First-principles data

Within DFT (r2SCAN), SnSiGe2 in I-42d is found to have a volume of the conventional unit cell of 394.3 Å³ and a number of formula units Z of 4.
In$_4$NAs$_3$ in P3m1, no. 156 was studied in r2SCAN+SOC, where its volume of the unit cell equals 200.1 Å³ and its number of atoms in the cell equals 8.
lanthanum trifluoride in P6$_3$/mmc, no. 194 was studied in DFT (r2SCAN), where its cell volume V (8 atoms) equals 110.0 Å³ and its volume per atom equals 13.75 Å³.
germania in I4$_1$/amd, no. 141 was studied in DFT-LDA, where its unit cell volume equals 123.7 Å³ and its number of atoms in the cell equals 12.
Within r2SCAN+rVV10, wurtzite indium(III) arsenide is found to have a unit cell volume of 112.5 Å³ and a number of formula units Z of 2.
Be3O2F2 in Pmc21 was studied in r2SCAN+rVV10, where its unit cell volume equals 111.6 Å³ and its number of atoms in the cell equals 14.
Within DFT (PBEsol), ScNbRu in Pmmm, no. 47 is found to have a conventional cell volume of 200.5 Å³, a number of atoms in the cell of 12 and a volume per atom of 16.71 Å³.
Within PET-OMat-S (machine-learned potential), NiAuCu$_2$ in R3m, no. 160 is found to have a volume of the conventional unit cell (hexagonal axes) of 160.2 Å³, a number of atoms in the cell of 12 and a volume per atom of 13.35 Å³.
Within BEEF-vdW, NaGeSb in P3m1, no. 156 is found to have a unit-cell volume of 86.82 Å³ and a number of atoms in the cell of 3.
Na$_2$InAlSe$_4$ in I$\bar{4}$, no. 82 was studied in hybrid DFT (HSE06), where its cell volume (16 atoms) equals 456.9 Å³.
Within MACE-MPA-0 (machine-learned potential), Ni$_3$CuAl$_2$ in Cmmm, no. 65 is found to have a unit-cell volume of 141.5 Å³ and a number of formula units Z of 2.
sulvanite Cu3NbS4 in P-43m was studied in HSE06+D3, where its conventional cell volume equals 158.6 Å³ and its number of atoms in the cell equals 8.
BeZnSi$_2$Bi$_4$ in I$\bar{4}$, no. 82 was studied in optB88-vdW, where its volume of the conventional unit cell (Z = 2) equals 473.7 Å³.
Within r2SCAN+rVV10, Sn$_4$O$_3$F$_2$ in R3, no. 146 is found to have a conventional cell volume (hexagonal axes, Z = 3) of 475.7 Å³.
Sr2HfSiO6 in Fm-3m was studied in MACE-MPA-0 (machine-learned potential), where its cell volume V equals 472.2 Å³ and its number of formula units Z equals 4.
Within DFT (PBEsol), BaZn$_2$As$_2$ in P$\bar{3}$m1, no. 164 is found to have a conventional cell volume (5 atoms) of 117.0 Å³ and a volume per atom of 23.39 Å³.
Within r2SCAN+D3(BJ), phosphorus pentabromide in P4/nmm, no. 129 is found to have a unit cell volume of 382.2 Å³ and a number of formula units Z of 2.
Within PET-OMat-S (machine-learned potential), Nb$_5$Re$_2$ in R$\bar{3}$m, no. 166 is found to have a cell volume (hexagonal axes) of 361.6 Å³ and a number of atoms in the cell of 21.
Within PET-OMat-S (machine-learned potential), Ti$_3$CoSi$_4$ in Pm, no. 6 is found to have a cell volume of 112.5 Å³, a number of formula units Z of 1 and a volume per atom of 14.07 Å³.
Within PET-OMat-S (machine-learned potential), Y$_4$HfZrP$_6$ in Cmmm, no. 65 is found to have a unit-cell volume of 504.1 Å³ and a number of formula units Z of 2.
CsAgSiCl$_6$ in P$\bar{1}$, no. 2 was studied in r2SCAN+rVV10, where its unit cell volume equals 504.7 Å³, its number of atoms in the cell equals 18 and its volume per atom equals 28.04 Å³.
Within r2SCAN+rVV10, C4H5NO3 in P212121 is found to have a cell volume of 459.7 Å³ and a number of formula units Z of 4.
Within hybrid DFT (HSE06), HfPtNiZn in F$\bar{4}$3m, no. 216 is found to have a cell volume of 243.3 Å³ and a number of formula units Z of 4.
Sc$_6$Au$_5$Ag in Cmmm, no. 65 was studied in SevenNet-0 (machine-learned potential), where its volume of the conventional unit cell equals 477.6 Å³, its number of formula units Z equals 2 and its volume per atom equals 19.90 Å³.